First-principles data

* BiMg$_{5}$Sb$_{2}$ [#71]: r2SCAN+rVV10 calculated SOC-corrected band gap 0.00 eV
* SiGe$_{3}$S$_{8}$ [#1]: r2SCAN+D3(BJ) volumetric mass density 2.906 g cm⁻³, nearest-neighbor distance averaged over all atoms 2.183 Å, lattice constant a 5.942 Å, lattice parameter b 6.143 Å, cell parameter along the c axis 8.053 Å, Si–neighbour distance averaged over the 4 closest atoms 2.135 Å
* AlV3O9 [C2/c], Tb on V's site, site 8f at 0.12 0.1 0.18: HSE06 (remark: 4f levels left out) (2+/1+) CTL above the VBM 1.22 eV, (2+/1+) CTL below the CBM 2.68 eV, (1−/2−) CTL above the VBM 2.47 eV, (1−/2−) CTL below the CBM 1.42 eV
* orthorhombic ScGe(010) on top of trigonal CuScS$_{2}$(11-20): r2SCAN+rVV10 with HSE06 band edges (remark: this method failed a lab check: a barrier's change between two metals on one substrate) electron Schottky barrier 0.468 eV, hole Schottky barrier 1.38 eV